DFT results

| formula | space group | case | theory | remark | result |
|---|---|---|---|---|---|
| MnPt2Se6 | C2/m, #12 | - | r2SCAN+rVV10 | - | energy cost of exfoliation per unit area (ΔE_exf) 21.0 meV Å⁻² |
| CaIr4Sn6 | I-42m | - | r2SCAN | - | ε″ (interband, 0.5 eV) 15; ε″ (interband, 0.75 eV) 5.5; ε″ (interband, 1 eV) 9.5; ε″ (interband, 1.25 eV) 11; ε″ (interband, 1.5 eV) 8.8; ε″ (interband, 2 eV) 9.2 |
| TaAgCu2 | Fm-3m | - | PBEsol | - | K0 186 GPa |
| Al2Cu3Pd4 | P-3m1, #164 | - | r2SCAN | - | Fermi-level density of states 0.19 per eV per atom |
| Ge2InSbTe5 | P3m1, #156 | - | r2SCAN+rVV10 | - | Sb quadrupolar coupling magnitude 29.6 MHz; Sb NQR frequency ν_NQR (highest line) 8.87 MHz |
| GdFeO3-type bismuth manganite | - | - | r2SCAN+U | - | Pugh's ratio B/G 2.47; longitudinal speed of sound 5.20 km/s; shear sound velocity 2.67 km/s; average sound speed v_avg 2.99 km/s; ΘD 387 K; glass limit of κ_lat 1.1 W/m·K |
| Pd2PtRhSn2 | Pmc2_1, #26 | - | r2SCAN | - | intensity reflection coefficient at 450 nm 49 %; intensity reflection coefficient at 550 nm 54 %; intensity reflection coefficient at 633 nm 59 %; intensity reflection coefficient at 650 nm 59 % |
| MnThSe3 | Cmcm | at 300 K | r2SCAN | - | cutoff frequency for 50% of the phonon heat transport 37 cm^-1; cutoff frequency for 90% of the phonon heat transport 141 cm^-1 |
| BLi2NaO3 | P2_1/c, #14 | - | r2SCAN | - | ⟨q_Bader⟩(Na) 0.87 e; ⟨q_Bader⟩(Li) 0.89 e; ⟨q_Bader⟩(B) 2.39 e; ⟨q_Bader⟩(O) -1.68 e |
| Mg2TeS | Cm | - | r2SCAN | - | polycrystalline shear modulus in the Voigt-Reuss-Hill approximation 16.07 GPa; E_VRH 43.14 GPa; energy of mixing ΔE_mix (reference states: MgTe and MgS, both in space group P63mc) 56.82 meV/atom; ν_VRH 0.342; polycrystalline longitudinal sound velocity 4.627 km/s; vt (polycrystal) 2.266 km/s |
| melt-quenched amorphous Sc–O (40 at.% Sc and 60 at.% O) | - | F at the O position, site-averaged | HSE06 | this method failed its lab check; a learned potential made the glass; the carrier often lies away from the defect | (+/0) thermodynamic transition level above the valence band edge 4.85 eV; (+/0) thermodynamic transition level below the conduction band edge 0.64 eV; (0/-) thermodynamic transition level above the valence band edge 4.89 eV; (0/-) thermodynamic transition level below the conduction band edge 0.59 eV; (+/-) thermodynamic transition level above the valence band edge 4.87 eV; (+/-) thermodynamic transition level below the conduction band edge 0.62 eV |
| Al2Au10Ba | Fmmm, #69 | - | r2SCAN | - | small-sphere absorption in water over the 400–700 nm range 21 μm²/μm³; small-sphere absorption in water over the 700–1350 nm range 3.5 μm²/μm³ |
| K2OsO4 | C2/m | - | r2SCAN | - | heat of formation -1.51 eV atom⁻¹ |
| LaO8Pt2Sc | P-1, #2 | - | SevenNet-l3i5 (machine-learned potential) | doubtful: it relaxed to a cell whose proportions differ from the given one's by over 8% | polycrystalline shear modulus in the Voigt-Reuss-Hill approximation 31.64 GPa; E_VRH 83.55 GPa; maximum phonon frequency at Γ (simulation cell) 698.6 cm^-1; energy of mixing ΔE_mix (reference states: LaPtO4 and ScPtO4, both in space group P-1) 33.83 meV/atom; ν_VRH 0.320; polycrystalline longitudinal sound velocity 4.174 km/s |
| high-temperature clinoenstatite (MgSiO3) | C2/c | interstitial O | r2SCAN with HSE06 band edges | - | no-phonon line energy for electron trapping by the defect in charge state -1 3.47 eV; Franck–Condon relaxation energy on electron trapping by the -1 charge state 2.02 eV; mean phonon energy ħω for electron capture at q = -1 85 meV; lower bound on the HR factor for electron capture at charge -1 23.6; classical electron capture barrier for charge state -1 0.26 eV; luminescence peak if a centre of charge -1 captures an electron radiatively 1.46 eV |
| (10-14)-oriented Ba3Ga5 surface | P6_3/mmc, #194 | - | r2SCAN | - | vacuum work function 2.70 eV |